First-principles data

Calculations on thallium manganese gold chloride (TlMnAuCl6) (C2) with r²SCAN+U+rVV10 yield a formation enthalpy of -0.94 eV atom⁻¹.
With r²SCAN+rVV10, we obtain for a configurationally random alloy of (BixSb1−x)2S3 (x = 0.75) (Pnma) a formation enthalpy of -0.42 eV atom⁻¹.
With r²SCAN, we obtain for intermetallic Mg3Ag2Au4 (C2/c) a formation enthalpy of -0.38 eV atom⁻¹.
Calculations on K3Sr2UTe6 (C2/m) with r²SCAN+rVV10 yield a formation enthalpy of -1.46 eV atom⁻¹.
With r²SCAN+U+rVV10, we obtain for (H3O)FeMo2O8·2H2O (P1) a formation enthalpy of -1.44 eV atom⁻¹.
With r²SCAN, we obtain for ScRuGa5 (P4/mmm) a formation enthalpy of -0.48 eV atom⁻¹.
With r²SCAN, we obtain for cubic double perovskite WMgBa2O6 a formation enthalpy of -3.02 eV atom⁻¹.
Calculations on Zr3InC2 MAX phase with GGA-PBEsol yield a formation enthalpy of -0.88 eV atom⁻¹.
With r²SCAN, we obtain for scandium platinum silicide (ScPtSi) (Pnma) a formation enthalpy of -1.27 eV atom⁻¹.
Calculations on KCs2BP2 (C2/m) with r²SCAN+rVV10 yield a formation enthalpy of -0.56 eV atom⁻¹.
With vdW-DF-cx, we obtain for rubidium lithium magnesium selenide (RbLiMgSe2) (I-4m2) a formation enthalpy of -1.42 eV atom⁻¹.
Calculations on Pb5STeSe3 (Imm2) with GGA-PBEsol yield a formation enthalpy of -0.49 eV atom⁻¹.
With r²SCAN, we obtain for lanthanum rhodium iridium nitride (La6Rh2IrN) (R3) a formation enthalpy of -0.77 eV atom⁻¹.
With r²SCAN+rVV10, we obtain for hafnium telluride (Hf2Te3) (P21/m) a formation enthalpy of -0.91 eV atom⁻¹.
With r²SCAN, we obtain for intermetallic Ca2Ir2Zn3Ga (Cm) a formation enthalpy of -0.47 eV atom⁻¹.
With mBEEF, we obtain for potassium thallium lead chloride (KTlPb2Cl6) (R3) (remark: doubtful: it includes the strain energy of another functional's geometry) a formation enthalpy of -1.49 eV atom⁻¹.